First-principles data

Ga2TaSe5 (P1, triclinic) by r²SCAN+rVV10 => density 6.19 g/cm³, energy above competing phases 71 meV/atom, cohesive energy 4.20 eV/atom, states at Fermi level 0.15 per eV per atom
cubic Y2O3, Ge substituting for Y (GeY) by DFT (r2SCAN) (remark: some electrons of Ge_Y(-2) may be the host's own; some electrons of Ge_Y(-3) may be the host's own) => transition level above valence band (-2/-3) 4.55 eV
Y2Ir3Si (P6_3/mmc, hexagonal) by DFT (r2SCAN) => states at the Fermi level 0.56 per eV per atom
Sr4Cu2Al3 (C2/m, monoclinic) by DFT (r2SCAN) => interband ε2 (0.5 eV) 68, interband ε2 (0.75 eV) 37, interband ε2 (1 eV) 26, interband ε2 (1.25 eV) 25, interband ε2 (1.5 eV) 18, interband ε2 (2 eV) 11
BaPb3Ti4O12 (Pmm2, orthorhombic) by hybrid DFT (HSE06) => computed band gap with spin-orbit coupling 3.11 eV
Cs11K3 (Immm, orthorhombic) by DFT (r2SCAN) => cohesive energy 0.69 eV/atom, density 1.65 g/cm³
ZnC4H2O4·2H2O (P2_1/c, monoclinic) by r²SCAN+rVV10 => energy of formation -0.92 eV/atom
HfSeH2 (R-3m, rhombohedral), two-dimensional structure, 1L by DFT (PBEsol) => hole mass (harmonic mean over directions) 0.549 m_e